Computed values

Zr3RhAl3 (Cmcm) | DFT (r2SCAN) | principal EFG component V_zz at the Rh site: 6.98 ×10²¹ V/m² | EFG asymmetry (Rh): 0.79
NdRhSn (P-62m) | DFT (r2SCAN) | principal EFG component V_zz at the Sn site: -8.16 ×10²¹ V/m² | EFG asymmetry (Sn): 0.84
Rb2TiSe3 (P-1) | r2SCAN+rVV10 | principal EFG component V_zz at the Ti site: 4.66 ×10²¹ V/m² | EFG asymmetry (Ti): 0.33 | Ti quadrupolar coupling constant C_Q (absolute value): 27.8 MHz | maximum titanium nuclear quadrupole resonance (NQR) frequency: 5.90 MHz
La2Fe3CoSi4 (P-4m2) | DFT (r2SCAN) | principal EFG component V_zz at the La site: -7.59 ×10²¹ V/m² | EFG asymmetry (La): 0.09 | La quadrupolar coupling constant C_Q (absolute value): 37.8 MHz | maximum lanthanum nuclear quadrupole resonance (NQR) frequency: 8.10 MHz | principal EFG component V_zz at the Co site: 0.69 ×10²¹ V/m² | EFG asymmetry (Co): 0.56
LiTlMoO4 (Cm) | DFT (r2SCAN) | principal EFG component V_zz at the Mo site: 1.46 ×10²¹ V/m² | EFG asymmetry (Mo): 0.67 | Mo quadrupolar coupling constant C_Q (absolute value): 0.777 MHz | maximum molybdenum nuclear quadrupole resonance (NQR) frequency: 0.217 MHz
CsRbHfF6 (P-31c) | DFT (r2SCAN) | principal EFG component V_zz at the F site: 2.65 ×10²¹ V/m² | EFG asymmetry (F): 0.09
Tl2LaYSe4 (P2/m) | r2SCAN+rVV10 | principal EFG component V_zz at the La site: 3.79 ×10²¹ V/m² | EFG asymmetry (La): 0.53 | La quadrupolar coupling constant C_Q (absolute value): 18.9 MHz | maximum lanthanum nuclear quadrupole resonance (NQR) frequency: 3.92 MHz | principal EFG component V_zz at the Y site: 1.35 ×10²¹ V/m² | EFG asymmetry (Y): 0.11
CaY2SnN (P4/mmm) | DFT (r2SCAN) | principal EFG component V_zz at the Ca site: -6.30 ×10²¹ V/m² | EFG asymmetry (Ca): 0.00 | Ca quadrupolar coupling constant C_Q (absolute value): 6.21 MHz | maximum calcium nuclear quadrupole resonance (NQR) frequency: 1.33 MHz | principal EFG component V_zz at the Y site: -18.7 ×10²¹ V/m² | EFG asymmetry (Y): 0.17
eringaite (Ca3Sc2Si3O12) | DFT (r2SCAN) | principal EFG component V_zz at the Ca site: -3.40 ×10²¹ V/m² | EFG asymmetry (Ca): 0.37 | Ca quadrupolar coupling constant C_Q (absolute value): 3.35 MHz | maximum calcium nuclear quadrupole resonance (NQR) frequency: 0.709 MHz | principal EFG component V_zz at the Sc site: 2.07 ×10²¹ V/m² | EFG asymmetry (Sc): 0.00
Cu5ZnGa2 (I4/mmm) | DFT (r2SCAN) | principal EFG component V_zz at the Zn site: 2.60 ×10²¹ V/m² | EFG asymmetry (Zn): 0.00 | Zn quadrupolar coupling constant C_Q (absolute value): 7.66 MHz | maximum zinc nuclear quadrupole resonance (NQR) frequency: 2.30 MHz | principal EFG component V_zz at the Ga site: -1.51 ×10²¹ V/m² | EFG asymmetry (Ga): 0.00
ScHf2 (C2/c) | DFT (r2SCAN) | principal EFG component V_zz at the Sc site: 2.67 ×10²¹ V/m² | EFG asymmetry (Sc): 0.19 | Sc quadrupolar coupling constant C_Q (absolute value): 14.2 MHz | maximum scandium nuclear quadrupole resonance (NQR) frequency: 3.03 MHz | principal EFG component V_zz at the Hf site: 11.7 ×10²¹ V/m² | EFG asymmetry (Hf): 0.13
CeEuCo4Si4 (P4/mmm) | DFT (r2SCAN) | principal EFG component V_zz at the Eu site: -7.95 ×10²¹ V/m² | EFG asymmetry (Eu): 0.00 | Eu quadrupolar coupling constant C_Q (absolute value): 174 MHz | maximum europium nuclear quadrupole resonance (NQR) frequency: 52.1 MHz | principal EFG component V_zz at the Co site: -1.98 ×10²¹ V/m² | EFG asymmetry (Co): 0.22
CaLaPd5Sb2 (P4/mmm) | DFT (r2SCAN) | principal EFG component V_zz at the Ca site: 1.29 ×10²¹ V/m² | EFG asymmetry (Ca): 0.00 | Ca quadrupolar coupling constant C_Q (absolute value): 1.28 MHz | maximum calcium nuclear quadrupole resonance (NQR) frequency: 0.273 MHz | principal EFG component V_zz at the La site: -3.89 ×10²¹ V/m² | EFG asymmetry (La): 0.00
NaLaSiS4 (P21) | DFT (r2SCAN) | principal EFG component V_zz at the Na site: 0.40 ×10²¹ V/m² | EFG asymmetry (Na): 0.22 | Na quadrupolar coupling constant C_Q (absolute value): 1.01 MHz | maximum sodium nuclear quadrupole resonance (NQR) frequency: 0.512 MHz | principal EFG component V_zz at the La site: -6.90 ×10²¹ V/m² | EFG asymmetry (La): 0.68
CsRbC2 (Pnma) | DFT (r2SCAN) | principal EFG component V_zz at the Cs site: -2.85 ×10²¹ V/m² | EFG asymmetry (Cs): 0.76 | Cs quadrupolar coupling constant C_Q (absolute value): 0.236 MHz | maximum cesium nuclear quadrupole resonance (NQR) frequency: 0.047 MHz | principal EFG component V_zz at the Rb site: -3.95 ×10²¹ V/m² | EFG asymmetry (Rb): 0.75
Y3Pd12Sn (P4/mmm) | DFT (r2SCAN) | principal EFG component V_zz at the Sn site: -2.35 ×10²¹ V/m² | EFG asymmetry (Sn): 0.00